{"formula": "intermetallic SnBi", "sg": "Imm2", "xc": "r2SCAN+rVV10", "unit cell volume [Å³]": 121.4, "number of formula units Z": 2, "volume per atom [Å³]": 30.35}
{"formula": "La₃Si₂ (lanthanum silicide)", "sg": "P4/mbm", "xc": "PET-OMat-S (machine-learned potential)", "unit cell volume [Å³]": 279.8, "number of formula units Z": 2, "volume per atom [Å³]": 27.98}
{"formula": "TeS3", "sg": "Im-3m", "xc": "SevenNet-l3i5 (machine-learned potential)", "conventional cell volume (8 atoms) [Å³]": 162.6}
{"formula": "Na₂SrAsF", "sg": "P4/mmm", "xc": "HSE06 hybrid DFT", "volume of the unit cell (5 atoms) [Å³]": 106.1, "volume per atom [Å³]": 21.22}